Computed values

| Crystal | Symmetry | Functional | Result |
|---|---|---|---|
| As1 S1 Y2 | #166 | phonons alone in r²SCAN, at 300 K | electronic mean free path ℓ at T = 300 K 9.8 nm; phonon-limited electrical resistivity at 300 K 17.63 μΩ·cm |
| Bi4 Sb3 Te1 | #6 | phonons alone in r²SCAN, at 300 K | electronic mean free path ℓ at T = 300 K 2.25 nm |